## Nb3Ta4Hf in P4/mmm
r2SCAN results
plasma frequency: 7.12 eV
rms Fermi velocity: 5.10 ×10⁵ m/s
resistivity times mean free path: 5.22 ×10⁻¹⁶ Ω m²
lowest plasma frequency: 6.78 eV
highest plasma frequency: 7.29 eV
resistivity times mean free path along best axis: 5.03 ×10⁻¹⁶ Ω m²

## In3S4 in Cmmm
r2SCAN results
density: 4.93 g/cm³
energy above competing phases: 43 meV/atom
cohesive energy: 3.41 eV/atom
states at Fermi level: 0.13 per eV per atom

## Bi3HfNbO9 in P21
r2SCAN results
bulk over shear modulus: 1.28
longitudinal sound speed: 4.07 km/s
transverse sound speed: 2.51 km/s
mean sound speed: 2.77 km/s
Debye temperature: 341 K
minimum lattice thermal conductivity: 0.86 W/(m K)

## Ga3LaCaS7 in Cmm2
r2SCAN+rVV10 results
bulk modulus: 55 GPa

## FeSeO3F(100) surface in P21/c, O-terminated, with FeO beneath
r2SCAN+U results
outer atoms move out from slab middle (O): 0.04 Å

## Co5Rh3 in I-4m2, keeping the Rh3Ir5 lattice
r2SCAN results
calculated band gap: 0.00 eV

## rhombohedral RbHoSe2(0001) deposited on hexagonal WSe2(0001)
r2SCAN+rVV10 results
work of separation: 0.212 J/m²
shortest distance across: 3.46 Å
interface dipole: -1.78 eV

## LaAsS in Pnma, dilute solid solution of tin
r2SCAN results
remark: it replaces As; with a chemical potential of -0.42 eV for the replaced atom
heat of solution from its element: 0.59 eV

## Ga2Zn2Mg3 in Immm
r2SCAN results
field gradient Vzz (Zn): 6.59 ×10²¹ V/m²
field gradient's asymmetry (Zn): 0.05
quadrupole coupling size (Zn): 19.5 MHz
highest NQR line (Zn): 5.83 MHz
field gradient Vzz (Ga): 8.90 ×10²¹ V/m²
field gradient's asymmetry (Ga): 0.27

## CaSr2O3(21-32) surface in P-3m1, CaSr2O3-terminated, with CaSr2O3 beneath, from the bulk band edges
r2SCAN results
surface electron affinity: 0.21 eV

## anhydrite (calcium sulphate) in Cmcm, N-on-O substitution, Wyckoff position 8g (0.17, 0.51, 0.25)
r2SCAN with HSE06 band edges results
remark: further charges may be stable
transition level above valence band (0/-1): 3.08 eV
transition level below conduction band (0/-1): 5.02 eV

## AlMg2CuSe4(101) surface in I-42m, terminated by a half layer of Cu, with Se beneath
r2SCAN results
outer atoms move out from slab middle (Cu): -1.10 Å

## ordered Cd0.25Zn0.75Se0.75Te0.25 in R3m
PET-MAD-S 1.6 (machine-learned potential) results
remark: doubtful
mean lattice thermal conductivity at 300 K: 8.112 W/(m K)
lattice thermal conductivity across the c axis at 300 K: 8.143 W/(m K)
lattice thermal conductivity along the c axis at 300 K: 8.051 W/(m K)
mean lattice thermal conductivity at 300 K with a single isotope of each element: 8.356 W/(m K)

## ZnUAs2 in P4/nmm
r2SCAN results
energy of formation: -0.56 eV/atom

## Ir4Ni in R-3m
r2SCAN results
states at the Fermi level: 1.03 per eV per atom

## Ba3SrTi4O12 in I4mm
r2SCAN results
refractive indices for light polarised (across c): 2.383
refractive indices for light polarised (along c): 2.252

## ordered Cd0.5Zn0.5Te in P3m1, H interstitial
HSE06 results
transition level above valence band (+1/-1): 1.04 eV
transition level below conduction band (+1/-1): 0.65 eV

## CuBaGe2 in R-3m
PBEsol results
energy of formation: -0.38 eV/atom

## SnHgAg2Te4 in I-4
r2SCAN+rVV10 results
calculated band gap: 0.07 eV

## Rh5Mg in R32, under 6 GPa pressure
PBEsol results
lowest optical phonon at the zone centre (negative if imaginary): 125.5 cm⁻¹

## Pd3IrNi4 in I4/mmm
r2SCAN results
mean Bader basin volume (Ni): 10.5 Å³
mean Bader basin volume (Ir): 16.5 Å³
mean Bader basin volume (Pd): 14.8 Å³

## SnLaSbO6 in P312
r2SCAN results
rms displacement along one axis (La, 0 K): 3.5 pm
rms displacement along one axis (La, 300 K): 7.8 pm

## Co3CdN in Pm-3m
r2SCAN results
states at the Fermi level: 0.55 per eV per atom

## CuMnCr4Se8 in F-43m
r2SCAN results
mean phonon frequency (Cu): 129 cm-1
mean phonon frequency (Mn): 180 cm-1
mean phonon frequency (Cr): 212 cm-1
mean phonon frequency (Se): 155 cm-1